DFT results

GGA-PBE gives Ti3Nb3Sn2 [R32] a net magnetic moment of 0.41 μB/formula unit.